First-principles data

DFT-r2SCAN predicts that YSbO4 (space group C2/c) has a convex hull distance ΔE_hull of 41 meV per atom, a cohesive energy (E_coh) of 5.59 eV atom⁻¹, a crystal density of 6.13 g/cm^3 and a spin-orbit-corrected formation energy per atom of -2.582 eV atom⁻¹. DFT-HSE06 gives LaAuO2 (space group R-3m) (at 8 GPa) a calculated bandgap energy of 3.68 eV. r²SCAN + SOC predicts that hole carriers in Cu2ZrTeS2 (space group C2/m) (remark: The undoped crystal's own electrons and holes change the coefficient by 10 μV/K or more up to 10¹⁹ per cm³ at 600 K and up to 10¹⁹ at 900 K, and the second set's often at heavier doping and lower temperature too. Those values hang on the gap, and on giving electrons and holes the same relaxation time. r2SCAN usually makes a gap too narrow. HSE06 gives these bands a gap of 0.65 eV) has a (S²σ/τ)_max at T = 300 K of 6.7 ×10¹⁰ W/(m K² s), a (S²σ/τ)_max at T = 600 K of 13 ×10¹⁰ W/(m K² s) and a (S²σ/τ)_max at T = 900 K of 16 ×10¹⁰ W/(m K² s). DFT-r2SCAN predicts that ZrAgAl (space group Cmcm) has a CIELAB lightness L* of 80, an a* of -1, a CIELAB b* of 1 and a C* of 2.